Rh₁₂Fe₃Cr (space group P4/mmm); DFT (r2SCAN); plasma frequency: 4.91 eV; rms band velocity at the Fermi level: 3.96 ×10⁵ m/s; interconnect figure of merit ρλ: 8.95 ×10⁻¹⁶ Ω m²; ħω_p,min: 4.35 eV; ωp,max: 5.17 eV; best-axis ρλ: 8.20 ×10⁻¹⁶ Ω m²
BiSn₁₂Pt₄ (space group Im3̄); DFT (r2SCAN); plasma frequency: 4.18 eV; rms band velocity at the Fermi level: 5.61 ×10⁵ m/s; interconnect figure of merit ρλ: 17.1 ×10⁻¹⁶ Ω m²
CoCrB₃ (space group Cmcm); DFT (r2SCAN); plasma frequency: 2.63 eV; rms band velocity at the Fermi level: 2.41 ×10⁵ m/s; interconnect figure of merit ρλ: 18.4 ×10⁻¹⁶ Ω m²; ħω_p,min: 2.22 eV; ωp,max: 3.21 eV; best-axis ρλ: 13.7 ×10⁻¹⁶ Ω m²
ordered InTe₀.₇₅Se₀.₂₅ (space group P2/c); r2SCAN+rVV10; plasma frequency: 5.68 eV; rms band velocity at the Fermi level: 8.93 ×10⁵ m/s; interconnect figure of merit ρλ: 14.3 ×10⁻¹⁶ Ω m²; ħω_p,min: 5.50 eV; ωp,max: 5.95 eV; best-axis ρλ: 13.0 ×10⁻¹⁶ Ω m²
OsCoCsP₂ (space group I4̄m2); DFT (r2SCAN); plasma frequency: 2.51 eV; rms band velocity at the Fermi level: 4.12 ×10⁵ m/s; interconnect figure of merit ρλ: 33.6 ×10⁻¹⁶ Ω m²; ħω_p,min: 0.72 eV; ωp,max: 3.03 eV; best-axis ρλ: 23.3 ×10⁻¹⁶ Ω m²
CuPt₆Hf (space group P4/mmm); DFT (r2SCAN); plasma frequency: 5.10 eV; rms band velocity at the Fermi level: 4.08 ×10⁵ m/s; interconnect figure of merit ρλ: 8.44 ×10⁻¹⁶ Ω m²; ħω_p,min: 4.55 eV; ωp,max: 5.36 eV; best-axis ρλ: 7.74 ×10⁻¹⁶ Ω m²
GaSc₅Sb₂ (space group I4/mcm); DFT (r2SCAN); plasma frequency: 2.24 eV; rms band velocity at the Fermi level: 2.73 ×10⁵ m/s; interconnect figure of merit ρλ: 28.9 ×10⁻¹⁶ Ω m²; ħω_p,min: 1.56 eV; ωp,max: 3.20 eV; best-axis ρλ: 15.1 ×10⁻¹⁶ Ω m²
Hf₂BBi (space group R3̄m); DFT (r2SCAN); plasma frequency: 4.98 eV; rms band velocity at the Fermi level: 5.63 ×10⁵ m/s; interconnect figure of merit ρλ: 12.4 ×10⁻¹⁶ Ω m²; ħω_p,min: 3.37 eV; ωp,max: 5.62 eV; best-axis ρλ: 10.1 ×10⁻¹⁶ Ω m²
Cu3O4 (space group P21/c); DFT (r2SCAN); plasma frequency: 1.79 eV; rms band velocity at the Fermi level: 1.90 ×10⁵ m/s; interconnect figure of merit ρλ: 32.1 ×10⁻¹⁶ Ω m²; ħω_p,min: 1.58 eV; ωp,max: 2.07 eV; best-axis ρλ: 23.7 ×10⁻¹⁶ Ω m²
Al₄PtThGe₂ (space group R3̄m); DFT (r2SCAN); plasma frequency: 3.73 eV; rms band velocity at the Fermi level: 6.13 ×10⁵ m/s; interconnect figure of merit ρλ: 22.6 ×10⁻¹⁶ Ω m²; ħω_p,min: 2.11 eV; ωp,max: 4.32 eV; best-axis ρλ: 17.0 ×10⁻¹⁶ Ω m²
CoFe₂ (space group C2/m); DFT (r2SCAN); plasma frequency: 6.45 eV; rms band velocity at the Fermi level: 7.25 ×10⁵ m/s; interconnect figure of merit ρλ: 10.2 ×10⁻¹⁶ Ω m²; ħω_p,min: 6.38 eV; ωp,max: 6.57 eV; best-axis ρλ: 10.0 ×10⁻¹⁶ Ω m²
Pt₉Y₂Ge (space group P4/mmm); DFT (r2SCAN); plasma frequency: 3.21 eV; rms band velocity at the Fermi level: 3.55 ×10⁵ m/s; interconnect figure of merit ρλ: 19.9 ×10⁻¹⁶ Ω m²; ħω_p,min: 2.73 eV; ωp,max: 3.43 eV; best-axis ρλ: 17.5 ×10⁻¹⁶ Ω m²
Sc₆P₅Cl (space group C2/m); DFT (r2SCAN); plasma frequency: 3.72 eV; rms band velocity at the Fermi level: 5.76 ×10⁵ m/s; interconnect figure of merit ρλ: 21.0 ×10⁻¹⁶ Ω m²; ħω_p,min: 3.50 eV; ωp,max: 3.88 eV; best-axis ρλ: 19.1 ×10⁻¹⁶ Ω m²
Ta3AlB4 (space group Pmmm); DFT (r2SCAN); plasma frequency: 4.57 eV; rms band velocity at the Fermi level: 4.46 ×10⁵ m/s; interconnect figure of merit ρλ: 12.3 ×10⁻¹⁶ Ω m²; ħω_p,min: 3.44 eV; ωp,max: 5.27 eV; best-axis ρλ: 9.52 ×10⁻¹⁶ Ω m²
ordered Zr₀.₇₅Ti₀.₂₅Rh (space group P4/mmm); DFT (r2SCAN); plasma frequency: 4.41 eV; rms band velocity at the Fermi level: 3.19 ×10⁵ m/s; interconnect figure of merit ρλ: 9.29 ×10⁻¹⁶ Ω m²; ħω_p,min: 4.20 eV; ωp,max: 4.52 eV; best-axis ρλ: 8.97 ×10⁻¹⁶ Ω m²
In₃RhY₄ (space group P4/mmm); DFT (r2SCAN); plasma frequency: 3.54 eV; rms band velocity at the Fermi level: 4.94 ×10⁵ m/s; interconnect figure of merit ρλ: 21.3 ×10⁻¹⁶ Ω m²; ħω_p,min: 2.10 eV; ωp,max: 4.07 eV; best-axis ρλ: 16.5 ×10⁻¹⁶ Ω m²
Zn₃Cu₂ (space group Fdd2); DFT (r2SCAN); plasma frequency: 6.64 eV; rms band velocity at the Fermi level: 10.1 ×10⁵ m/s; interconnect figure of merit ρλ: 12.4 ×10⁻¹⁶ Ω m²; ħω_p,min: 6.04 eV; ωp,max: 7.29 eV; best-axis ρλ: 10.6 ×10⁻¹⁶ Ω m²
Ir₂Ni₄Co₃ (space group C2/m); DFT (r2SCAN); plasma frequency: 4.47 eV; rms band velocity at the Fermi level: 3.39 ×10⁵ m/s; interconnect figure of merit ρλ: 10.8 ×10⁻¹⁶ Ω m²; ħω_p,min: 4.31 eV; ωp,max: 4.65 eV; best-axis ρλ: 10.1 ×10⁻¹⁶ Ω m²
PtCuSr₂O₆ (space group P2₁/c); r2SCAN+U; plasma frequency: 1.02 eV; rms band velocity at the Fermi level: 1.24 ×10⁵ m/s; interconnect figure of merit ρλ: 64.1 ×10⁻¹⁶ Ω m²; ħω_p,min: 0.91 eV; ωp,max: 1.11 eV; best-axis ρλ: 55.2 ×10⁻¹⁶ Ω m²
Zn4Ga7Al (space group P-3m1); DFT (r2SCAN); plasma frequency: 9.28 eV; rms band velocity at the Fermi level: 13.5 ×10⁵ m/s; interconnect figure of merit ρλ: 8.06 ×10⁻¹⁶ Ω m²; ħω_p,min: 6.53 eV; ωp,max: 10.39 eV; best-axis ρλ: 6.58 ×10⁻¹⁶ Ω m²
Ir₂Mg₄Sr (space group P4₂/mnm); DFT (r2SCAN); plasma frequency: 3.98 eV; rms band velocity at the Fermi level: 5.89 ×10⁵ m/s; interconnect figure of merit ρλ: 19.6 ×10⁻¹⁶ Ω m²; ħω_p,min: 3.66 eV; ωp,max: 4.13 eV; best-axis ρλ: 19.0 ×10⁻¹⁶ Ω m²
Al₂Sc₅Sb (space group I4/mcm); DFT (r2SCAN); plasma frequency: 1.92 eV; rms band velocity at the Fermi level: 2.09 ×10⁵ m/s; interconnect figure of merit ρλ: 30.3 ×10⁻¹⁶ Ω m²; ħω_p,min: 1.89 eV; ωp,max: 1.94 eV; best-axis ρλ: 29.9 ×10⁻¹⁶ Ω m²
Mn3Rh3Pt2 (space group Cmmm); DFT (r2SCAN); plasma frequency: 3.19 eV; rms band velocity at the Fermi level: 2.76 ×10⁵ m/s; interconnect figure of merit ρλ: 14.8 ×10⁻¹⁶ Ω m²; ħω_p,min: 3.08 eV; ωp,max: 3.41 eV; best-axis ρλ: 12.3 ×10⁻¹⁶ Ω m²
Bi₅Au₂Ca₄ (space group P2/m); r2SCAN+rVV10; plasma frequency: 5.19 eV; rms band velocity at the Fermi level: 8.67 ×10⁵ m/s; interconnect figure of merit ρλ: 17.2 ×10⁻¹⁶ Ω m²; ħω_p,min: 3.01 eV; ωp,max: 7.61 eV; best-axis ρλ: 9.31 ×10⁻¹⁶ Ω m²
Pd4CuTe (space group Cmcm); DFT (r2SCAN); plasma frequency: 3.39 eV; rms band velocity at the Fermi level: 3.22 ×10⁵ m/s; interconnect figure of merit ρλ: 15.8 ×10⁻¹⁶ Ω m²; ħω_p,min: 3.03 eV; ωp,max: 3.79 eV; best-axis ρλ: 12.9 ×10⁻¹⁶ Ω m²
RuZn2Si (space group P63/mmc); DFT (r2SCAN); plasma frequency: 5.36 eV; rms band velocity at the Fermi level: 6.61 ×10⁵ m/s; interconnect figure of merit ρλ: 13.2 ×10⁻¹⁶ Ω m²; ħω_p,min: 3.52 eV; ωp,max: 6.08 eV; best-axis ρλ: 10.9 ×10⁻¹⁶ Ω m²
Sc2Ta3Ge4 (space group P21/c); DFT (r2SCAN); plasma frequency: 2.61 eV; rms band velocity at the Fermi level: 3.44 ×10⁵ m/s; interconnect figure of merit ρλ: 26.1 ×10⁻¹⁶ Ω m²; ħω_p,min: 2.42 eV; ωp,max: 2.82 eV; best-axis ρλ: 22.4 ×10⁻¹⁶ Ω m²
Bi₂PdSc₆ (space group P6̄2m); DFT (r2SCAN); plasma frequency: 2.19 eV; rms band velocity at the Fermi level: 2.48 ×10⁵ m/s; interconnect figure of merit ρλ: 26.7 ×10⁻¹⁶ Ω m²; ħω_p,min: 1.49 eV; ωp,max: 3.16 eV; best-axis ρλ: 13.6 ×10⁻¹⁶ Ω m²
Mn₂NaRb₃Br₉ (space group P3̄m1); r2SCAN+U+rVV10; plasma frequency: 0.87 eV; rms band velocity at the Fermi level: 2.73 ×10⁵ m/s; interconnect figure of merit ρλ: 182 ×10⁻¹⁶ Ω m²; ħω_p,min: 0.55 eV; ωp,max: 0.99 eV; best-axis ρλ: 143 ×10⁻¹⁶ Ω m²
ordered CaGa₃.₅Al₀.₅ (space group P4̄m2); DFT (r2SCAN); plasma frequency: 4.73 eV; rms band velocity at the Fermi level: 9.04 ×10⁵ m/s; interconnect figure of merit ρλ: 21.7 ×10⁻¹⁶ Ω m²; ħω_p,min: 2.60 eV; ωp,max: 5.49 eV; best-axis ρλ: 16.7 ×10⁻¹⁶ Ω m²
In₅Pt₂La (space group Immm); DFT (r2SCAN); plasma frequency: 4.53 eV; rms band velocity at the Fermi level: 7.65 ×10⁵ m/s; interconnect figure of merit ρλ: 19.2 ×10⁻¹⁶ Ω m²; ħω_p,min: 3.79 eV; ωp,max: 4.86 eV; best-axis ρλ: 16.5 ×10⁻¹⁶ Ω m²
FeLiNa₂N₂ (space group Ibam); r2SCAN+rVV10; plasma frequency: 2.12 eV; rms band velocity at the Fermi level: 2.94 ×10⁵ m/s; interconnect figure of merit ρλ: 35.4 ×10⁻¹⁶ Ω m²; ħω_p,min: 1.04 eV; ωp,max: 3.21 eV; best-axis ρλ: 16.2 ×10⁻¹⁶ Ω m²